Measured properties

## LaCo5 (CaCu5 type, P6/mmm, Z = 1)
Lab-measured results
volume of the unit cell: 90.19 Å³